Simulation summary

GaZrHf2 (space group P4/mmm, #123) by r²SCAN -> closest Hf–Hf contact distance 3.05 Å, Zr–Ga nearest-neighbor distance 3.05 Å
Cu3Mo4O12 (space group R-3) by r2SCAN+U -> Mo–O nearest-neighbor distance 1.93 Å, Cu–O nearest-neighbor distance 1.95 Å
SrAuGe (space group Pmmm) by r²SCAN -> closest Ge–Ge contact distance 2.46 Å, Au–Ge nearest-neighbor distance 2.57 Å, Sr–Au nearest-neighbor distance 3.33 Å
InZnKP2 (space group C2/m, #12) by r2SCAN+rVV10 -> Zn–P nearest-neighbor distance 2.44 Å, In–P nearest-neighbor distance 2.53 Å, K–P nearest-neighbor distance 3.23 Å